| formula | space group | theory | result |
|---|---|---|---|
| AgMg$_2$Pd | P4/mmm, no. 123 | r2SCAN | mean Bader basin volume (Mg) 5.9 Å³; mean Bader basin volume (Pd) 28.0 Å³; mean Bader basin volume (Ag) 27.8 Å³ |
| Ag$_3$Pd$_4$Sb | I4/mmm, no. 139 | r2SCAN | mean Bader basin volume (Pd) 16.6 Å³; mean Bader basin volume (Ag) 15.9 Å³; mean Bader basin volume (Sb) 17.8 Å³ |
| beta-dilithium sulfate | P2$_1$/c, no. 14 | r2SCAN | mean Bader basin volume (Li) 3.1 Å³; mean Bader basin volume (S) 3.4 Å³; mean Bader basin volume (O) 17.7 Å³ |
| O$_2$PbRb$_2$ | P-1, no. 2 | r²SCAN+rVV10 | mean Bader basin volume (Rb) 27.0 Å³; mean Bader basin volume (Pb) 33.0 Å³; mean Bader basin volume (O) 17.4 Å³ |
| Cu8GeSe6 | Cc | r2SCAN | mean Bader basin volume (Cu) 13.9 Å³; mean Bader basin volume (Ge) 14.9 Å³; mean Bader basin volume (Se) 25.0 Å³ |
| Na3IrF6 | P21/c | r2SCAN | mean Bader basin volume (Na) 8.1 Å³; mean Bader basin volume (Ir) 14.0 Å³; mean Bader basin volume (F) 14.7 Å³ |
| AsIrLa$_4$S$_2$ | P2/m, no. 10 | r²SCAN+rVV10 | mean Bader basin volume (La) 22.4 Å³; mean Bader basin volume (Ir) 33.3 Å³; mean Bader basin volume (As) 33.4 Å³; mean Bader basin volume (S) 29.8 Å³ |
| Au$_4$CaLaMg$_2$ | R-3m, no. 166 | r2SCAN | mean Bader basin volume (Ca) 13.8 Å³; mean Bader basin volume (La) 22.5 Å³; mean Bader basin volume (Mg) 7.2 Å³; mean Bader basin volume (Au) 32.6 Å³ |
| Na2NiInF7 | Pnma | r²SCAN+U | mean Bader basin volume (Na) 8.4 Å³; mean Bader basin volume (Ni) 8.9 Å³; mean Bader basin volume (In) 11.0 Å³; mean Bader basin volume (F) 14.7 Å³ |
| Bi$_3$Ir$_2$Mg$_8$ | Cmmm, no. 65 | r2SCAN | mean Bader basin volume (Mg) 7.7 Å³; mean Bader basin volume (Ir) 51.9 Å³; mean Bader basin volume (Bi) 44.4 Å³ |
| O$_2$S$_{22}$Sr$_6$V$_9$ | P-1, no. 2 | r2SCAN | mean Bader basin volume (Sr) 18.8 Å³; mean Bader basin volume (V) 9.0 Å³; mean Bader basin volume (O) 16.2 Å³; mean Bader basin volume (S) 26.3 Å³ |
| Cl$_8$Na$_2$PbPu | P2/m, no. 10 | r²SCAN+U | mean Bader basin volume (Na) 9.7 Å³; mean Bader basin volume (Pb) 25.1 Å³; mean Bader basin volume (Pu) 18.1 Å³; mean Bader basin volume (Cl) 35.4 Å³ |
| B$_4$RuYb | Pbam, no. 55 | r2SCAN | mean Bader basin volume (Yb) 12.5 Å³; mean Bader basin volume (Ru) 13.7 Å³; mean Bader basin volume (B) 8.3 Å³ |
| NSi$_3$V$_5$ | P6$_3$/mcm, no. 193 | r2SCAN | mean Bader basin volume (V) 9.5 Å³; mean Bader basin volume (Si) 16.5 Å³; mean Bader basin volume (N) 9.0 Å³ |
| Ag$_5$Ca$_4$Zn$_2$ | P2/m, no. 10 | r2SCAN | mean Bader basin volume (Ca) 15.1 Å³; mean Bader basin volume (Ag) 29.9 Å³; mean Bader basin volume (Zn) 24.4 Å³ |
| FGe$_3$Sr$_5$ | I4/mcm, no. 140 | r2SCAN | mean Bader basin volume (Sr) 21.6 Å³; mean Bader basin volume (Ge) 45.3 Å³; mean Bader basin volume (F) 15.8 Å³ |
| AgCl$_4$PbRb | P2$_1$/m, no. 11 | r²SCAN+rVV10 | mean Bader basin volume (Rb) 28.7 Å³; mean Bader basin volume (Ag) 20.1 Å³; mean Bader basin volume (Pb) 23.6 Å³; mean Bader basin volume (Cl) 31.1 Å³ |
| CsSe$_3$Te | P2$_1$/c, no. 14 | r²SCAN+rVV10 | mean Bader basin volume (Cs) 38.8 Å³; mean Bader basin volume (Te) 32.3 Å³; mean Bader basin volume (Se) 32.3 Å³ |
| CaIr$_2$ScTi | I-4m2, no. 119 | r2SCAN | mean Bader basin volume (Ca) 14.1 Å³; mean Bader basin volume (Sc) 10.9 Å³; mean Bader basin volume (Ti) 11.9 Å³; mean Bader basin volume (Ir) 32.4 Å³ |
| O$_8$Sr$_6$Ta | Fm-3m, no. 225 | r2SCAN | mean Bader basin volume (Sr) 18.2 Å³; mean Bader basin volume (Ta) 9.1 Å³; mean Bader basin volume (O) 17.5 Å³ |
| AuMgZn$_3$ | P2$_1$/m, no. 11 | r2SCAN | mean Bader basin volume (Mg) 6.4 Å³; mean Bader basin volume (Au) 27.0 Å³; mean Bader basin volume (Zn) 16.5 Å³ |
| Cu$_4$NiZr | F-43m, no. 216 | r2SCAN | mean Bader basin volume (Zr) 13.4 Å³; mean Bader basin volume (Ni) 14.5 Å³; mean Bader basin volume (Cu) 12.5 Å³ |
| AlAs$_4$Ca$_3$Na$_3$ | P6$_3$mc, no. 186 | r²SCAN+rVV10 | mean Bader basin volume (Na) 10.8 Å³; mean Bader basin volume (Ca) 15.0 Å³; mean Bader basin volume (Al) 7.0 Å³; mean Bader basin volume (As) 46.6 Å³ |
| RhTa$_2$Ti | P4mm, no. 99 | r2SCAN | mean Bader basin volume (Ti) 10.7 Å³; mean Bader basin volume (Ta) 17.5 Å³; mean Bader basin volume (Rh) 20.1 Å³ |